DFT results

Task: estimate the r2SCAN result for Cd3MgSe4 (R3m).
Answer: unit cell volume (hexagonal axes) 676.8 Å³ and number of formula units Z 3

Q: What does r2SCAN give for Co3Cd2O8 (#12)?
A: The volume of the unit cell is 280.3 Å³ and the number of formula units Z is 2.

Task: estimate the PET-OMat-S (machine-learned potential) result for cubic trihafnium tetranitride (#220).
Answer: unit-cell volume (Z = 4) 302.8 Å³

Task: estimate the optB88-vdW result for Al6Rh4TiTa (#139).
Answer: conventional cell volume 347.5 Å³ and number of formula units Z 2

Task: estimate the r2SCAN result for CuPt2W (#123).
Answer: conventional cell volume 57.64 Å³ and number of atoms in the cell 4

Task: estimate the HSE06 result for CuSiAsTe (#160).
Answer: unit cell volume (hexagonal axes) 281.8 Å³, number of formula units Z 3 and volume per atom 23.48 Å³

Task: estimate the LAK result for MoNb (#65).
Answer: volume of the unit cell (4 atoms) 70.52 Å³

Task: estimate the r2SCAN result for BaPtSn2 (Cmcm).
Answer: cell volume V 441.0 Å³, number of formula units Z 4 and volume per atom 27.56 Å³

Task: estimate the SCAN+rVV10 result for MoWNbTa (#99).
Answer: unit cell volume 65.56 Å³ and number of formula units Z 1

Task: estimate the TM result for Sc2TiInO (P4/mmm).
Answer: unit cell volume (5 atoms) 82.67 Å³ and volume per atom 16.53 Å³

Task: estimate the MACE-MPA-0 (machine-learned potential) result for Y6BiSb2O6 (Fmmm).
Answer: cell volume V (60 atoms) 1202 Å³ and volume per atom 20.03 Å³

Q: What does HSE06 give for In2NiIr2Hf3Mg (#38)?
A: The unit-cell volume is 322.8 Å³ and the number of formula units Z is 2.

Q: What does PBEsol give for HfSrP2O8 (#12)?
A: The cell volume (Z = 2) is 332.1 Å³.

Q: What does PET-OMat-S (machine-learned potential) give for AlIn4N3As2 (#160)?
A: The conventional cell volume (hexagonal axes, Z = 3) is 578.4 Å³.

Task: estimate the LAK result for Sr-åkermanite (distrontium magnesium disilicate).
Answer: volume of the unit cell 334.7 Å³, number of formula units Z 2 and volume per atom 13.95 Å³

Q: What does SCAN+rVV10 give for In3GaN3As (#156)?
A: The unit cell volume (8 atoms) is 135.4 Å³.

Q: What does HSE06 give for AlIn2Hf (#119)?
A: The unit cell volume is 164.3 Å³ and the number of formula units Z is 2.

Task: estimate the SevenNet-l3i5 (machine-learned potential) result for MoTiGe2Si2 (#38).
Answer: cell volume (12 atoms) 178.2 Å³

Q: What does PBE give for TKP (K3PO4) (#59)?
A: The volume of the unit cell is 281.1 Å³ and the number of atoms in the cell is 16.

Q: What does PBEsol give for Ru2TiHf7 (#1)?
A: The unit-cell volume (10 atoms) is 189.1 Å³.

Q: What does r²SCAN+rVV10 give for B2 IrY (#221)?
A: The unit cell volume (Z = 1) is 39.40 Å³.

Task: estimate the r²SCAN+rVV10 result for PbLa2Sb3Se2 (#12).
Answer: unit cell volume 938.6 Å³, number of atoms in the cell 32 and volume per atom 29.33 Å³

Task: estimate the OFR2 result for YLa2Ag (#123).
Answer: volume of the unit cell 118.3 Å³, number of atoms in the cell 4 and volume per atom 29.58 Å³

Task: estimate the r2SCAN result for NbTi2Ge2 (#127).
Answer: unit cell volume (Z = 2) 161.5 Å³

Q: What does r2SCAN give for Ru2ScSi (#123)?
A: The unit cell volume is 56.00 Å³ and the number of formula units Z is 1.

Q: What does r2SCAN give for AlCd2BiO6 (#146)?
A: The unit cell volume (hexagonal axes) is 372.6 Å³ and the number of atoms in the cell is 30.

Task: estimate the r2SCAN result for IrCaAsO6 (#163).
Answer: unit cell volume (Z = 2) 220.3 Å³ and volume per atom 12.24 Å³

Task: estimate the r2SCAN result for AlCo4La2Ge3 (#115).
Answer: unit cell volume (10 atoms) 172.7 Å³ and volume per atom 17.27 Å³

Task: estimate the r2SCAN result for AuCd2Na3O6 (#12).
Answer: volume of the unit cell (Z = 2) 300.0 Å³ and volume per atom 12.50 Å³

Task: estimate the r²SCAN+D3(BJ) result for PtSn2TaSe8 (#6).
Answer: volume of the unit cell (Z = 1) 297.5 Å³

Task: estimate the r2SCAN result for TlAu2P2 (#63).
Answer: volume of the unit cell 428.0 Å³ and number of formula units Z 4

Q: What does PBEsol give for Fe2ThSiC (#63)?
A: The unit-cell volume (Z = 4) is 273.6 Å³.